{"compound": "TiP2O6F2", "space_group": "P-3, #147", "method": "SevenNet-0+D3(BJ) (machine-learned potential)", "unit-cell volume [Å³]": 145.2, "number of atoms in the cell": 11, "volume per atom [Å³]": 13.20}
{"compound": "Sc4AlGaN6", "space_group": "Cm", "method": "SevenNet-l3i5 (machine-learned potential)", "unit cell volume (Z = 2) [Å³]": 304.7, "volume per atom [Å³]": 12.70}
{"compound": "BeGeN2", "space_group": "P-4m2, #115", "method": "DFT-r2SCAN", "unit-cell volume (Z = 1) [Å³]": 36.80}
{"compound": "Sn4O(PO4)2", "space_group": "I-4", "method": "DFT-r2SCAN", "unit cell volume [Å³]": 508.2, "number of atoms in the cell": 30}
{"compound": "TiCo4Cu", "space_group": "F-43m, #216", "method": "DFT-r2SCAN", "remark": "doubtful", "volume of the conventional unit cell [Å³]": 288.0, "number of formula units Z": 4}
{"compound": "MnFeSn2", "space_group": "Fm-3m, #225", "method": "MS1", "volume of the unit cell (Z = 4) [Å³]": 297.5, "volume per atom [Å³]": 18.59}
{"compound": "CeY3S6", "space_group": "P21/m, #11", "method": "DFT-r2SCAN", "unit cell volume [Å³]": 478.6, "number of atoms in the cell": 20}
{"compound": "Ti4GaC3", "space_group": "P63/mmc, #194", "method": "PET-OMAD-S (machine-learned potential)", "volume of the unit cell [Å³]": 186.4, "number of atoms in the cell": 16, "volume per atom [Å³]": 11.65}
{"compound": "FeIn2AlO6", "space_group": "R3", "method": "r²SCAN+U", "unit-cell volume (hexagonal axes, 30 atoms) [Å³]": 324.3}
{"compound": "AgScS2", "space_group": "R-3m, #166", "method": "DFT-r2SCAN", "volume of the conventional unit cell (hexagonal axes) [Å³]": 233.3, "number of atoms in the cell": 12, "volume per atom [Å³]": 19.44}
{"compound": "TiPbC2", "space_group": "P3m1, #156", "method": "rev-vdW-DF2", "unit cell volume [Å³]": 273.4, "number of atoms in the cell": 16}
{"compound": "MgSnZn2O4", "space_group": "Cm", "method": "rev-vdW-DF2", "cell volume [Å³]": 200.5, "number of formula units Z": 2, "volume per atom [Å³]": 12.53}
{"compound": "Na2CeMgS4", "space_group": "P2/m, #10", "method": "DFT-r2SCAN", "conventional cell volume [Å³]": 174.7, "number of formula units Z": 1}
{"compound": "La6Ir3Se", "space_group": "P21/m", "method": "DFT-r2SCAN", "volume of the unit cell (20 atoms) [Å³]": 599.4, "volume per atom [Å³]": 29.97}
{"compound": "BaYPdSe3", "space_group": "P21/m, #11", "method": "r²SCAN+rVV10", "cell volume V (12 atoms) [Å³]": 326.9, "volume per atom [Å³]": 27.24}
{"compound": "ordered CuGaTe0.5Se1.5", "space_group": "C2, #5", "method": "DFT-r2SCAN", "cell volume [Å³]": 369.8, "number of atoms in the cell": 16, "volume per atom [Å³]": 23.11}
{"compound": "AlB2-type WB2", "space_group": "P6/mmm", "method": "optB88-vdW", "volume of the conventional unit cell [Å³]": 26.98, "number of formula units Z": 1}
{"compound": "Ta3Zn3C", "space_group": "Fd-3m", "method": "DFT-r2SCAN", "unit cell volume (112 atoms) [Å³]": 1586}
{"compound": "SnGe3S2Te2", "space_group": "R-3m, #166", "method": "MACE-MPA-0 (machine-learned potential)", "unit cell volume (hexagonal axes) [Å³]": 594.5, "number of formula units Z": 3}
{"compound": "Ba6Pt2In", "space_group": "C2/m, #12", "method": "DFT-r2SCAN", "cell volume (72 atoms) [Å³]": 2848}
{"compound": "NbTeF2", "space_group": "P6/mmm, #191", "method": "r²SCAN+rVV10", "unit-cell volume [Å³]": 628.1, "number of atoms in the cell": 24}
{"compound": "La12Co6Ag", "space_group": "Im-3, #204", "method": "DFT-r2SCAN", "volume of the unit cell (38 atoms) [Å³]": 1050}
{"compound": "SnGeO4", "space_group": "C2/m, #12", "method": "DFT-HSE06", "unit-cell volume [Å³]": 314.6, "number of formula units Z": 4}
{"compound": "MgSc3Se", "space_group": "Cmmm, #65", "method": "MACE-MPA-0 (machine-learned potential)", "cell volume [Å³]": 493.2, "number of atoms in the cell": 20}